formula, symmetry, method, result
Nb₂V₂IrAl, Cmcm, r2SCAN, conventional cell volume (24 atoms) 367.2 Å³; volume per atom 15.30 Å³
Fe4Zn3GaAl4, Imm2, r2SCAN, conventional cell volume 299.2 Å³; number of atoms in the cell 24; volume per atom 12.47 Å³
FeCo₂Ga₄, I4/mmm, PBEsol, conventional cell volume 179.2 Å³; number of formula units Z 2
TaW, Imma, MACE-MPA-0 (machine-learned potential), conventional cell volume 136.2 Å³; number of formula units Z 4
Ga₂NP, P3m1, r²SCAN+D3(BJ), conventional cell volume 177.6 Å³; number of atoms in the cell 12
hexagonal La₂O₃, -, r²SCAN+D3(BJ), conventional cell volume (5 atoms) 81.29 Å³
U₄Zr₄P₇, R3m, r2SCAN, conventional cell volume (hexagonal axes) 961.7 Å³; number of atoms in the cell 45
Tm3BO6, Cmc21, r2SCAN, conventional cell volume 461.2 Å³; number of atoms in the cell 40
Rb₂Cu₂CdCl₆, C2/m, r²SCAN+rVV10, conventional cell volume (Z = 2) 572.2 Å³
Fe5Co6Al, Immm, r2SCAN, conventional cell volume 274.8 Å³; number of atoms in the cell 24
Sn₃Zn₂O₅, I4/mmm, LDA, conventional cell volume (20 atoms) 297.5 Å³
AgFe₂VO₆, C2, PBE, conventional cell volume (40 atoms) 686.4 Å³
CuCdZnO₃, Imm2, PBE, conventional cell volume 158.5 Å³; number of atoms in the cell 12; volume per atom 13.21 Å³
Ni₃SiO₆, R3, r²SCAN+U, conventional cell volume (hexagonal axes) 267.6 Å³; number of atoms in the cell 30
CsNaF₂, P4/mmm, PBE, conventional cell volume 91.70 Å³; number of formula units Z 1
La2Rh2Zn, Immm, r2SCAN, conventional cell volume 219.0 Å³; number of formula units Z 2